Calculations on CrRh2VO6 (space group R3) (start: r²SCAN) with G0W0@r2SCAN yield a r2SCAN+G0W0 band gap of 1.25 eV, a minimum spin-conserving direct band gap (r2SCAN+G0W0) of 1.28 eV, a spin splitting of the conduction band edge (r2SCAN+G0W0) of 0.19 eV and a spin splitting ΔE_VBM (G₀W₀/r²SCAN) of 1.12 eV.